Simulation summary

crystal; space group; case; theory; remark; solution energy relative to the elemental solute [eV]
Y5Pd2In4; Pbam; dilute Sn solute; r²SCAN; "it replaces In; with a chemical potential of -1.03 eV for the replaced atom"; -1.27